r²SCAN+rVV10 gives Mn7Cl8 (R3m, No. 160) a density of 3.29 g/cm³, an energy above competing phases of 292 meV/atom and a cohesive energy of 3.36 eV/atom.
DFT (r2SCAN) gives NbC (R-3m) a density of 7.49 g/cm³, an energy above competing phases of 190 meV/atom, a cohesive energy of 7.47 eV/atom and a states at Fermi level of 0.43 per eV per atom. In the lab, NbC (B1, Fm-3m) shows a cohesive energy of 1570 kJ/mol. In the lab, NbC (NaCl type, Fm-3m) shows a density of 7.76 g/cm³.
DFT (r2SCAN) gives In4GaPSb4 (Cm, No. 8) a density of 5.477 g/cm³, a mean distance to the nearest neighbour of 2.659 Å, a lattice constant a of 14.83 Å, a lattice constant b of 4.481 Å, a lattice constant c of 10.96 Å and a β of the conventional cell of 119.3 °.
r²SCAN+rVV10 gives ZnBe2(BO3)2 (P-1) a density of 3.65 g/cm³, an energy above competing phases of 57 meV/atom and a cohesive energy of 6.12 eV/atom.
r²SCAN+rVV10 gives CaLa2Se4 (I-42d, No. 122) a density of 5.75 g/cm³, an energy above competing phases of 6 meV/atom and a cohesive energy of 5.41 eV/atom.
DFT (r2SCAN) predicts that Cs2ScRe(CN)6 (Fm-3m, No. 225) has a density of 3.48 g/cm³, an energy above competing phases of -46 meV/atom and a cohesive energy of 5.99 eV/atom.
r²SCAN+U gives Li3MgCo4O8 (R-3m, No. 166) a density of 5.02 g/cm³ and an energy above competing phases of 21 meV/atom.
DFT (PBE) predicts that VIr3 (I4/mmm, No. 139) has a density of 18.45 g/cm³, an energy above competing phases of 104 meV/atom, a cohesive energy of 7.25 eV/atom and a states at Fermi level of 0.74 per eV per atom.
DFT (r2SCAN) gives YPt5 (P6/mmm, No. 191) a density of 16.22 g/cm³ and a states at Fermi level of 0.68 per eV per atom.
r²SCAN+rVV10 predicts that NaTi2CO2 (P-3m1, No. 164) has a density of 4.38 g/cm³, an energy above competing phases of -36 meV/atom, a cohesive energy of 6.30 eV/atom and a states at Fermi level of 0.21 per eV per atom.
DFT (r2SCAN) predicts that BaTiF5 (P2_12_12_1, No. 19) has a density of 4.54 g/cm³, an energy above competing phases of -40 meV/atom and a cohesive energy of 5.51 eV/atom.
DFT (r2SCAN) gives CrB-type ScSi (Cmcm, No. 63) a density of 3.36 g/cm³, an energy above competing phases of -78 meV/atom, a cohesive energy of 5.21 eV/atom and a states at Fermi level of 0.49 per eV per atom. Experiment gives it a density of 3.36 g/cm³ (CrB type).
DFT (r2SCAN) predicts that Sr2ScVO6 (Fm-3m, No. 225) has a density of 4.99 g/cm³, an energy above competing phases of 66 meV/atom and a cohesive energy of 6.18 eV/atom.
DFT (r2SCAN) predicts that MgSiH3F9 (R3, No. 146) has a density of 2.59 g/cm³ and a cohesive energy of 4.26 eV/atom.
DFT (r2SCAN) predicts that Ba2HgPdO4 (P4/mmm) has a density of 6.90 g/cm³ and a cohesive energy of 4.22 eV/atom.
DFT (r2SCAN) predicts that CuNbO3 (C2/m, No. 12) has a density of 4.93 g/cm³ and a cohesive energy of 5.91 eV/atom.